Computed values

Sc₂MgCrC (P4/mmm, tetragonal)
functional: r²SCAN
Sc magnetic moment: -0.09 Bohr magnetons
Mg magnetic moment: -0.13 Bohr magnetons
Cr magnetic moment: 2.23 Bohr magnetons
C magnetic moment: -0.21 Bohr magnetons

MnIrAsO₆ (P3̄1c, trigonal)
functional: r2SCAN+U
Mn magnetic moment: 4.13 Bohr magnetons
Ir magnetic moment: -0.68 Bohr magnetons
O magnetic moment: -0.10 Bohr magnetons